DFT results

formula; symmetry; system; functional; result
CaGe4O9; C2, #5; Va_{Ca} center; r²SCAN with HSE06 band edges; emission width at 300 K (electron capture at charge -1) 0.74 eV
Ba2CmMoO6; P-1; -; r²SCAN+U; "electron mass (at 3° from [110]) 0.62 m_e; electron mass (at 16° from the normal to the ab plane) 1.6 m_e; electron mass (at 17° from [1−10]) 1.9 m_e"
GaAlN2; P4/mmm; at 3 GPa; HSE06; lowest optical phonon at the zone centre (negative if imaginary) 239.0 cm⁻¹
Y2CTe; R3m, #160; -; r2SCAN; "interband ε2 (3 eV) 7.7; interband ε2 (5 eV) 9.2"